We ran r2SCAN on orthorhombic TaScO₄ (space group No. 30) (at 300 K) and found that its median mean free path Λ of thermal energy carriers is 58 nm, its median velocity of the phonons responsible for heat conduction is 3.0 km/s and its median phonon lifetime (heat-carrying modes) is 15 ps.
We ran r2SCAN+rVV10 on Cu(001) on Sr-ended SrHfO3(010) (orthorhombic perovskite structure) (remark: this method failed a lab check: a work of adhesion's change between two substrates) and found that its ideal work of separation is 0.950 J/m^2, its min(W_sep, 2γ_metal) is 0.945 J/m^2 and its equilibrium wetting angle θeq is 122 deg.
When the junction between In₀.₀₆₂₅Al₀.₆₈₇₅Ga₀.₂₅As and AlₓGa₁₋ₓAs (x = 0.875) on a (001) GaAs substrate is calculated with HSE06+SOC, the band offset CBM(Al₀.₈₇₅Ga₀.₁₂₅As) − CBM(In₀.₀₆₂₅Al₀.₆₈₇₅Ga₀.₂₅As) is -0.088 eV, the band offset VBM(In₀.₀₆₂₅Al₀.₆₈₇₅Ga₀.₂₅As) − VBM(Al₀.₈₇₅Ga₀.₁₂₅As) is 0.133 eV, the theoretical band gap of In₀.₀₆₂₅Al₀.₆₈₇₅Ga₀.₂₅As is 1.920 eV and the theoretical band gap of Al₀.₈₇₅Ga₀.₁₂₅As is 1.965 eV.
We ran r2SCAN+rVV10 on AgHg2NpO6 (space group P-1) and found that its Vzz at the Ag nucleus is 16.3 ×10²¹ V/m² and its EFG asymmetry parameter η at the Ag site is 0.97.